Calculations on Zr_Sc in CuS₅Sb₂Sc [Cmc2₁, #36] with r²SCAN+rVV10 with HSE06 band edges yield a charge-state transition level (+/0) referenced to the VBM of 1.56 eV and a charge-state transition level (+/0) under the CBM of 0.02 eV.

With r2SCAN meta-GGA, we obtain for the Cu₉LaMg₂ (10-12) surface [P6₃/mmc, #194] a work function φ of 4.05 eV.

With r2SCAN meta-GGA, we obtain for CoHf₂In [C2/m, #12] an atomic volume of 19.3 Å^3/atom.

With r2SCAN meta-GGA, we obtain for the B₃Co₃Ni₄ (11-20) surface [P6₃mc, #186] a surface energy of 2.55 J m-2.

With Boltzmann equation in r²SCAN, we obtain for Cs₄O₇Rb₂Ti₂ [P2₁/c, #14] (temperature: 300) an orientationally averaged κ_lat at 300 K from r2SCAN of 0.57 W/mK, a lattice thermal conductivity along the least conductive direction at 300 K (BTE, r2SCAN) of 0.54 W/mK, a lattice thermal conductivity anisotropy ratio κ_max/κ_min at 300 K (BTE, r2SCAN) of 1.10, an average relative linewidth ⟨Γ/ω⟩ at 300 K from the r2SCAN phonon Boltzmann equation of 7.36 % and a coherence fraction κC/(κP + κC) at 300 K from r2SCAN BTE calculations of 42.07 %.

With r2SCAN meta-GGA, we obtain for Au₈Pd₃ [C2/m, #12] an incompressibility of 163 GPa.

Calculations on NbNiSeTe [Pmna, #53] with r²SCAN+rVV10 yield an ωp of 1.88 eV, an rms electron group velocity at EF of 2.71 ×10⁵ m/s, a ρ0λ product of 40.3 ×10⁻¹⁶ Ω m², a lowest free-carrier plasma energy of 1.25 eV, a largest principal value of ωp of 2.70 eV and a resistivity × MFP along the best axis of 21.3 ×10⁻¹⁶ Ω m².

With r2SCAN meta-GGA, we obtain for Hg2CdZnS4 [I-42m] a Hg-projected ⟨ωph⟩ of 57 cm^-1, a Cd-projected ⟨ωph⟩ of 97 cm^-1, a Zn-projected ⟨ωph⟩ of 143 cm^-1 and a S-projected ⟨ωph⟩ of 248 cm^-1.

Calculations on SmRh(100) on TiP₂S₆(110) with r²SCAN+rVV10 with HSE06 band edges (remark: this method failed a lab check: a barrier's change between two metals on one substrate; 4f levels left out) yield an electron Schottky barrier of 0.47 eV and a hole Schottky barrier of 1.85 eV.

Calculations on Ga_Ag in ordered AgGaTe₁.₅Se₀.₅ [C2, #5] (growth conditions most conducive to defect formation) with r²SCAN+rVV10 with HSE06 band edges (remark: further charges may be stable) yield a formation energy for EF in the middle of the band gap of 1.43 eV.

Calculations on FNb₂O₇Ta [Cmmm, #65] with r2SCAN meta-GGA yield an electron DOS effective mass of 2.4 m0, a Nc at 300 K of 9.5e+19 per cm³, an energy separation between the two lowest conduction bands of 0.18 eV, a hole effective mass of 2.3 m0, an effective hole mass for density of states calculations of 4.8 m0 and an effective density of states for holes at T = 300 K of 2.7e+20 per cm³.

Calculations on a nanosheet of Se₈Sn₃Te with r2SCAN meta-GGA yield a calculated largest Eg near the Fermi energy of 0.592 eV and a calculated energy gap between occupied and unoccupied states of 0.592 eV.

Calculations on PtIr2Cu3 [P-6m2] (on the lattice of PtNi2Cu3) with LDA (VWN) yield a calculated electronic band gap of 0.00 eV.

With r2SCAN meta-GGA, we obtain for CoN₅Ti₂Y₂ [Immm, #71] a formation energy per atom of -1.50 eV atom⁻¹.

With r2SCAN meta-GGA, we obtain for Ca₂SrZn₄ [Immm, #71] a hyperbolic spectral bandwidth Δ(ħω) of 0.00 eV and an average interband ε₂ between 800 and 2500 nm of 28.

With r²SCAN with HSE06 band edges, we obtain for crystalline Zr₃MoN₄ in contact with amorphous HfO₂, with 2 O/nm² at the interface (remark: a learned potential made the glass; doubtful) a hole Schottky barrier of 3.881 eV.

With r²SCAN + spin-orbit coupling, we obtain for K4P4O12·2H2O [P-1] an energy separation of the spin-split valence bands of 0.00 meV, a k-linear spin-splitting coefficient of the valence band of 0.00 eV Å, a CB spin splitting of 0.00 meV and a linear spin-splitting coefficient of the conduction band of 0.00 eV Å.

With HSEsol, we obtain for Fe substituting for Ir in Ir3Sn7 [Im-3m] (1 in 12) an electronic density of states near the Fermi level (within about 0.4 eV) of 0.174 states/eV per atom.

With r²SCAN+U, we obtain for CrMoO₈Sr₄ [C2/m, #12] a u_rms(Sr) along a at 298 K of 0.083 Å, a b-axis RMS displacement of Sr at 298 K of 0.067 Å, a root-mean-square displacement of strontium along the c axis at 298 K of 0.083 Å, a u_rms(Cr) along a at 298 K of 0.052 Å, a b-axis RMS displacement of Cr at 298 K of 0.063 Å and a root-mean-square displacement of chromium along the c axis at 298 K of 0.052 Å.

With r²SCAN+rVV10, we obtain for V_Te⁰ in NiAs-type scandium monotelluride (under tellurium-rich conditions) an unrelaxed formation energy E_f of 4.52 eV.

With r²SCAN + spin-orbit coupling, we obtain for C₁₁H₁₅N₃O₃S [P-1, #2] an energy separation of the spin-split valence bands of 0.00 meV, a k-linear spin-splitting coefficient of the valence band of 0.00 eV Å, a CB spin splitting of 0.00 meV and a linear spin-splitting coefficient of the conduction band of 0.00 eV Å.

Calculations on AgInMgZr [Pmmm, #47] with r2SCAN meta-GGA yield an indium 5p occupation number per atom of 2.8 and a band center ε_5p − EF of occupied In states of -2.33 eV.

With r2SCAN meta-GGA, we obtain for Tb2Ni3B6 [Cmmm] (remark: 4f moments left out) a slope of ln(magnetic moment) vs. ln(volume) of 4.02 and a modulus of hydrostatic compression of 196 GPa.

Calculations on AgHf(BO3)2 [C2/c] with r2SCAN meta-GGA yield an EFG Vzz (B) of 2.65 ×10²¹ V/m², an asymmetry parameter of the electric field gradient at B of 0.19, a magnitude of e²qQ/h at the B site of 2.60 MHz and a highest pure quadrupole resonance frequency of boron of 1.31 MHz.